DFT results

Formula & Space group & Method & Remark & Result \\
\hline
Pd9AgSb2 & P4/mmm & r2SCAN & - & unscreened plasma energy of free electrons 2.88 eV; least unscreened plasma energy over polarisations 2.61 eV; plasmonic quality −ε1/ε2 at 633 nm 0.32; sunlight absorbed by an opaque piece 34 %; daylight through a 10 nm film 18 %; width of hyperbolic range 0.00 eV \\
CaSi in contact with Si(001), with B segregation & - & r2SCAN with HSE06 band edges & this method failed its lab check & electron barrier 0.84 eV; hole barrier 0.28 eV \\